Simulation summary

WC run on CdMgCa₄P₂As₂ (Cm, No. 8) (remark: doubtful: it includes the strain energy of another functional's geometry) finished: ΔE_mix vs. Cmc21 Ca₂MgPAs and Cmc21 Ca₂CdPAs = 0.202 meV/atom